Formula, Space group, Case, Theory, Remark, Result
Al5P2As2Sb, Cm, -, PBEsol, -, hole mass (harmonic mean over directions) 0.350 m_e; shear modulus (Hill average) 39.05 GPa; Young's modulus (Hill average) 99.38 GPa; Poisson's ratio (Hill average) 0.272; Vickers hardness (empirical estimate) 5.897 GPa
Mg2BeZn3Te6, P3m1, -, r2SCAN, -, hole mass (harmonic mean over directions) 0.350 m_e
HfRe2S3Se2Te, Cm, "-2.4% equibiaxial strain in (001), other strain components zero", rev-vdW-DF2, doubtful, hole mass (harmonic mean over directions) 1.640 m_e
TlHSnF6, P1, -, PBEsol, doubtful, hole mass (harmonic mean over directions) 2.920 m_e
wolframite-type GaTaO4, P2/c, biaxially strained by +3% in the (001) plane, PBEsol, doubtful, hole mass (harmonic mean over directions) 1.587 m_e
Pb3Sn2SSe4, R3m, -, r2SCAN, doubtful: the gap is so narrow that the bands may be inverted, hole mass (harmonic mean over directions) 0.081 m_e
C3H3N7O3, P-1, -, LDA, doubtful, hole mass (harmonic mean over directions) 4.044 m_e
Ba3OTe2, P-3m1, -, OFR2, -, hole mass (harmonic mean over directions) 0.472 m_e
CaS2C2O6F6, R-3, -1.2% biaxial strain in the (0001) plane, r²SCAN+D3(BJ), doubtful, hole mass (harmonic mean over directions) 5.212 m_e
Lu2Ge2O5, P-3m1, at the lattice parameters of Sc2Ge2O5, SG4, -, hole mass (harmonic mean over directions) 1.093 m_e; median energy of the optical transitions 4.539 eV
Hf3S5Te, P31m, -, vdW-DF-C09, -, hole mass (harmonic mean over directions) 0.498 m_e
CsHgScF6, P312, at the lattice parameters of CsHgGaF6, LDA, doubtful, hole mass (harmonic mean over directions) 6.498 m_e
Zn3SeTe2, C222, -, GLLB-SC, doubtful, hole mass (harmonic mean over directions) 0.352 m_e
MgHfF6, R-3, -, HSE06, doubtful, hole mass (harmonic mean over directions) 3.319 m_e
FrAgCu2TeSe, Cm, 1 + 1 superlattice, r²SCAN+D3(BJ)-ATM, -, hole mass (harmonic mean over directions) 0.540 m_e; highest zone-centre vibration of the computed cell 310.7 cm⁻¹
Cd5OTe4, I-4m2, -, PBEsol, -, hole mass (harmonic mean over directions) 0.692 m_e; shear modulus (Hill average) 11.49 GPa; Young's modulus (Hill average) 31.95 GPa; elastic constant C11 75.78 GPa; elastic constant C12 39.51 GPa
C2H8MnN2O4Te2, P21/c, at 8 GPa, r2SCAN, -, hole mass (harmonic mean over directions) 0.720 m_e; largest spin moment on one atom 4.230 μB
CsScCdBr6, P312, -, HSE06, doubtful, hole mass (harmonic mean over directions) 4.577 m_e
Ca2ZrO4, I4/mmm, -, PBEsol, -, hole mass (harmonic mean over directions) 1.365 m_e
SnSeS, I212121, superlattice with 1/1 periodicity, mBJ, doubtful, hole mass (harmonic mean over directions) 2.622 m_e
ZnCdH4F8, F222, -, HSE06, doubtful: two programs disagree under PBEsol, hole mass (harmonic mean over directions) 2.169 m_e
In6Te3Se2S, P1, -, HSE06+D3(BJ), doubtful: it relaxed to a cell whose proportions differ from the given one's by over 8%, hole mass (harmonic mean over directions) 0.265 m_e; shear modulus (Hill average) 20.79 GPa; Young's modulus (Hill average) 52.20 GPa; highest zone-centre vibration of the computed cell 263.5 cm⁻¹; energy of mixing from In2TeSe and In2TeS in the Cm structure 0.054 meV/atom; Poisson's ratio (Hill average) 0.255
BaBiSe2F, P4/nmm, "+1.5% [110] uniaxial strain, lateral dimensions fixed", PBEsol, doubtful: two programs disagree under PBEsol, hole mass (harmonic mean over directions) 0.338 m_e
BaNa2GeSSe3, Cm, biaxially strained by +2% in the (001) plane, LMBJ, -, hole mass (harmonic mean over directions) 1.368 m_e
Al3Sb2As, Cm, -, r2SCAN, -, hole mass (harmonic mean over directions) 0.227 m_e
TaF5, P4/n, at the lattice parameters of VF5, optB88-vdW, doubtful, hole mass (harmonic mean over directions) 6.914 m_e
MgPb2SnTe3S, Pm, -, mTASK, -, hole mass (harmonic mean over directions) 0.160 m_e
Sr2MgCrO6, I4/m, -, WC, doubtful, hole mass (harmonic mean over directions) 1.688 m_e
Zr3Pt2NiGe3, P3m1, -, r2SCAN, -, hole mass (harmonic mean over directions) 0.479 m_e
BaSrAs4F16, C2/m, -, rev-vdW-DF2, -, hole mass (harmonic mean over directions) 4.805 m_e
CsCa2BiO5, Immm, -, PBEsol, doubtful: two programs disagree under PBEsol, hole mass (harmonic mean over directions) 1.781 m_e
RbKSrCr2O8, R3m, +3% biaxial strain in the (0001) plane, HLE16, doubtful, hole mass (harmonic mean over directions) 5.023 m_e